According to PET-OMat-S (machine-learned potential), Hf2TiCoV4Ge4 (space group Amm2) (at 5 GPa) has a lowest zone-center optical phonon frequency (negative if imaginary) of 65.09 cm-1.
At the r2SCAN level, a dilute Si solute in TaPd (space group P4/nmm) (remark: it replaces Ta; with a chemical potential of -0.13 eV for the replaced atom) shows a solution energy relative to the elemental solute of -0.28 eV.
According to r2SCAN, Eu2YbNbO6 (space group P2_1/c) has an average volume of europium atoms by Bader partitioning of 17.0 Å³, an average volume of ytterbium atoms by Bader partitioning of 12.5 Å³, an average volume of niobium atoms by Bader partitioning of 9.0 Å³ and an average volume of oxygen atoms by Bader partitioning of 13.6 Å³.
At the r2SCAN level, tetragonal AgInSe2 shows a hole Fröhlich polaron binding energy of 10 meV and a Fröhlich binding energy for electrons of 4 meV.